antiperovskite Rb3AuO (Pm-3m)
functional: r2SCAN+rVV10
ratio of bulk modulus to shear modulus: 1.83
vl: 2.69 km s⁻¹
shear sound velocity: 1.51 km s⁻¹
mean acoustic wave velocity: 1.68 km s⁻¹
T_Debye: 157 K
minimum lattice contribution to the thermal conductivity: 0.31 W/m-K

ScPd4In3 (I4/mmm)
functional: r²SCAN
remark: metallic, and in good metals electrons carry most of the heat
ratio of bulk modulus to shear modulus: 3.21
vl: 4.40 km s⁻¹
shear sound velocity: 2.06 km s⁻¹
mean acoustic wave velocity: 2.32 km s⁻¹
T_Debye: 267 K
minimum lattice contribution to the thermal conductivity: 0.71 W/m-K

BaMg2In2 (P4/nmm)
functional: r²SCAN
remark: metallic, and in good metals electrons carry most of the heat
ratio of bulk modulus to shear modulus: 1.86
vl: 3.60 km s⁻¹
shear sound velocity: 2.01 km s⁻¹
mean acoustic wave velocity: 2.24 km s⁻¹
T_Debye: 215 K
minimum lattice contribution to the thermal conductivity: 0.44 W/m-K

Mg5Ga (Cmmm)
functional: r²SCAN
remark: metallic, and in good metals electrons carry most of the heat
ratio of bulk modulus to shear modulus: 1.86
vl: 5.45 km s⁻¹
shear sound velocity: 3.05 km s⁻¹
mean acoustic wave velocity: 3.39 km s⁻¹
T_Debye: 367 K
minimum lattice contribution to the thermal conductivity: 0.85 W/m-K

GdFe3(BO3)4 (R32)
functional: r2SCAN+U
ratio of bulk modulus to shear modulus: 3.07
vl: 7.49 km s⁻¹
shear sound velocity: 3.57 km s⁻¹
mean acoustic wave velocity: 4.02 km s⁻¹
T_Debye: 554 K
minimum lattice contribution to the thermal conductivity: 1.7 W/m-K

LaPd3O4 (Pm-3n)
functional: r²SCAN
remark: metallic, and in good metals electrons carry most of the heat
ratio of bulk modulus to shear modulus: 4.01
vl: 5.37 km s⁻¹
shear sound velocity: 2.33 km s⁻¹
mean acoustic wave velocity: 2.63 km s⁻¹
T_Debye: 333 K
minimum lattice contribution to the thermal conductivity: 1.0 W/m-K

CuMg5Ni2O8 (P4/mmm)
functional: r2SCAN+U
ratio of bulk modulus to shear modulus: 1.69
vl: 8.17 km s⁻¹
shear sound velocity: 4.70 km s⁻¹
mean acoustic wave velocity: 5.22 km s⁻¹
T_Debye: 741 K
minimum lattice contribution to the thermal conductivity: 2.2 W/m-K

Mo2RhIr5 (Amm2)
functional: r²SCAN
remark: metallic, and in good metals electrons carry most of the heat
ratio of bulk modulus to shear modulus: 1.83
vl: 5.80 km s⁻¹
shear sound velocity: 3.26 km s⁻¹
mean acoustic wave velocity: 3.63 km s⁻¹
T_Debye: 445 K
minimum lattice contribution to the thermal conductivity: 1.2 W/m-K

YSc2PtGa3Ge2 (Amm2)
functional: r²SCAN
remark: metallic, and in good metals electrons carry most of the heat
ratio of bulk modulus to shear modulus: 2.23
vl: 4.63 km s⁻¹
shear sound velocity: 2.45 km s⁻¹
mean acoustic wave velocity: 2.74 km s⁻¹
T_Debye: 310 K
minimum lattice contribution to the thermal conductivity: 0.77 W/m-K

Cu2HgSnTe2Se2 (C2)
functional: r2SCAN+rVV10
ratio of bulk modulus to shear modulus: 2.79
vl: 3.57 km s⁻¹
shear sound velocity: 1.76 km s⁻¹
mean acoustic wave velocity: 1.97 km s⁻¹
T_Debye: 196 K
minimum lattice contribution to the thermal conductivity: 0.44 W/m-K

Ni6AlSi (P4/mmm)
functional: r²SCAN
remark: metallic, and in good metals electrons carry most of the heat
ratio of bulk modulus to shear modulus: 2.59
vl: 6.47 km s⁻¹
shear sound velocity: 3.27 km s⁻¹
mean acoustic wave velocity: 3.66 km s⁻¹
T_Debye: 495 K
minimum lattice contribution to the thermal conductivity: 1.5 W/m-K

Ni2SbO3 (P-1)
functional: r2SCAN+U
ratio of bulk modulus to shear modulus: 2.11
vl: 5.12 km s⁻¹
shear sound velocity: 2.76 km s⁻¹
mean acoustic wave velocity: 3.08 km s⁻¹
T_Debye: 383 K
minimum lattice contribution to the thermal conductivity: 1.0 W/m-K

BaMnRhO6 (P312)
functional: r²SCAN
ratio of bulk modulus to shear modulus: 2.53
vl: 5.53 km s⁻¹
shear sound velocity: 2.81 km s⁻¹
mean acoustic wave velocity: 3.15 km s⁻¹
T_Debye: 387 K
minimum lattice contribution to the thermal conductivity: 1.1 W/m-K

β-Li2TiO3
functional: r²SCAN
ratio of bulk modulus to shear modulus: 1.50
vl: 8.08 km s⁻¹
shear sound velocity: 4.81 km s⁻¹
mean acoustic wave velocity: 5.32 km s⁻¹
T_Debye: 768 K
minimum lattice contribution to the thermal conductivity: 2.3 W/m-K

Ba3Te2O9 (P63/mmc)
functional: r²SCAN
ratio of bulk modulus to shear modulus: 2.11
vl: 4.44 km s⁻¹
shear sound velocity: 2.39 km s⁻¹
mean acoustic wave velocity: 2.67 km s⁻¹
T_Debye: 320 K
minimum lattice contribution to the thermal conductivity: 0.83 W/m-K

BaIrGa3 (Imma)
functional: r²SCAN
remark: metallic, and in good metals electrons carry most of the heat
ratio of bulk modulus to shear modulus: 2.08
vl: 4.17 km s⁻¹
shear sound velocity: 2.25 km s⁻¹
mean acoustic wave velocity: 2.52 km s⁻¹
T_Debye: 266 K
minimum lattice contribution to the thermal conductivity: 0.61 W/m-K

TeSe2 (P21)
functional: r2SCAN+rVV10
ratio of bulk modulus to shear modulus: 2.42
vl: 2.30 km s⁻¹
shear sound velocity: 1.19 km s⁻¹
mean acoustic wave velocity: 1.33 km s⁻¹
T_Debye: 126 K
minimum lattice contribution to the thermal conductivity: 0.26 W/m-K

Ti3NbAu2C2 (P3m1)
functional: r²SCAN
remark: metallic, and in good metals electrons carry most of the heat
ratio of bulk modulus to shear modulus: 2.64
vl: 5.28 km s⁻¹
shear sound velocity: 2.65 km s⁻¹
mean acoustic wave velocity: 2.97 km s⁻¹
T_Debye: 366 K
minimum lattice contribution to the thermal conductivity: 1.0 W/m-K

In2AlVO6 (R3)
functional: r2SCAN+U
ratio of bulk modulus to shear modulus: 2.58
vl: 6.86 km s⁻¹
shear sound velocity: 3.47 km s⁻¹
mean acoustic wave velocity: 3.89 km s⁻¹
T_Debye: 525 K
minimum lattice contribution to the thermal conductivity: 1.6 W/m-K

La4NiPd3 (Pmm2)
functional: r²SCAN
remark: metallic, and in good metals electrons carry most of the heat
ratio of bulk modulus to shear modulus: 3.93
vl: 3.42 km s⁻¹
shear sound velocity: 1.49 km s⁻¹
mean acoustic wave velocity: 1.68 km s⁻¹
T_Debye: 171 K
minimum lattice contribution to the thermal conductivity: 0.42 W/m-K

SmCuSi (P63/mmc)
functional: r²SCAN
remark: metallic, and in good metals electrons carry most of the heat
ratio of bulk modulus to shear modulus: 1.81
vl: 4.97 km s⁻¹
shear sound velocity: 2.80 km s⁻¹
mean acoustic wave velocity: 3.12 km s⁻¹
T_Debye: 345 K
minimum lattice contribution to the thermal conductivity: 0.81 W/m-K

YBiO3 (R3c)
functional: r²SCAN
ratio of bulk modulus to shear modulus: 1.80
vl: 3.41 km s⁻¹
shear sound velocity: 1.93 km s⁻¹
mean acoustic wave velocity: 2.15 km s⁻¹
T_Debye: 254 K
minimum lattice contribution to the thermal conductivity: 0.64 W/m-K

C7H13ClN2O (P-1)
functional: r2SCAN+rVV10
ratio of bulk modulus to shear modulus: 2.18
vl: 4.01 km s⁻¹
shear sound velocity: 2.14 km s⁻¹
mean acoustic wave velocity: 2.39 km s⁻¹
T_Debye: 344 K
minimum lattice contribution to the thermal conductivity: 1.1 W/m-K

Cs3AsO3S (P21/m)
functional: r2SCAN+rVV10
ratio of bulk modulus to shear modulus: 2.02
vl: 3.16 km s⁻¹
shear sound velocity: 1.73 km s⁻¹
mean acoustic wave velocity: 1.93 km s⁻¹
T_Debye: 196 K
minimum lattice contribution to the thermal conductivity: 0.43 W/m-K

BaCa2Mg (P4mm)
functional: r²SCAN
remark: metallic, and in good metals electrons carry most of the heat
ratio of bulk modulus to shear modulus: 2.01
vl: 3.38 km s⁻¹
shear sound velocity: 1.85 km s⁻¹
mean acoustic wave velocity: 2.06 km s⁻¹
T_Debye: 176 K
minimum lattice contribution to the thermal conductivity: 0.32 W/m-K

BaAg2HfSe4 (I222)
functional: r2SCAN+rVV10
ratio of bulk modulus to shear modulus: 3.18
vl: 2.87 km s⁻¹
shear sound velocity: 1.35 km s⁻¹
mean acoustic wave velocity: 1.52 km s⁻¹
T_Debye: 150 K
minimum lattice contribution to the thermal conductivity: 0.34 W/m-K

Ta6PtIn (Pm-3)
functional: r²SCAN
remark: metallic, and in good metals electrons carry most of the heat
ratio of bulk modulus to shear modulus: 2.38
vl: 4.49 km s⁻¹
shear sound velocity: 2.33 km s⁻¹
mean acoustic wave velocity: 2.60 km s⁻¹
T_Debye: 297 K
minimum lattice contribution to the thermal conductivity: 0.74 W/m-K

Sn3Sb2As (I4/mmm)
functional: r2SCAN+rVV10
remark: metallic, and in good metals electrons carry most of the heat
ratio of bulk modulus to shear modulus: 1.79
vl: 4.02 km s⁻¹
shear sound velocity: 2.28 km s⁻¹
mean acoustic wave velocity: 2.53 km s⁻¹
T_Debye: 252 K
minimum lattice contribution to the thermal conductivity: 0.53 W/m-K

BaAgSb (P-6m2)
functional: r2SCAN+rVV10
ratio of bulk modulus to shear modulus: 1.58
vl: 3.61 km s⁻¹
shear sound velocity: 2.12 km s⁻¹
mean acoustic wave velocity: 2.35 km s⁻¹
T_Debye: 222 K
minimum lattice contribution to the thermal conductivity: 0.44 W/m-K

Au3Sn2Te2 (C2/m)
functional: r2SCAN+rVV10
remark: metallic, and in good metals electrons carry most of the heat
ratio of bulk modulus to shear modulus: 3.26
vl: 2.69 km s⁻¹
shear sound velocity: 1.25 km s⁻¹
mean acoustic wave velocity: 1.41 km s⁻¹
T_Debye: 143 K
minimum lattice contribution to the thermal conductivity: 0.34 W/m-K

Li3Sr2TaN4 (Pnnm)
functional: r²SCAN
ratio of bulk modulus to shear modulus: 1.68
vl: 5.61 km s⁻¹
shear sound velocity: 3.23 km s⁻¹
mean acoustic wave velocity: 3.59 km s⁻¹
T_Debye: 447 K
minimum lattice contribution to the thermal conductivity: 1.2 W/m-K

Sr3In2Ge (Cmcm)
functional: r²SCAN
remark: metallic, and in good metals electrons carry most of the heat
ratio of bulk modulus to shear modulus: 1.43
vl: 3.71 km s⁻¹
shear sound velocity: 2.23 km s⁻¹
mean acoustic wave velocity: 2.47 km s⁻¹
T_Debye: 227 K
minimum lattice contribution to the thermal conductivity: 0.44 W/m-K